{"formula": "cation-first junction between InAs and underlying GaInAs2 held at +0% strain", "xc": "VASP (LAK)", "remark": "positive if it keeps its carrier in the second material", "valence-band discontinuity ΔEV [eV]": -0.129, "conduction band edge offset [eV]": -0.0476}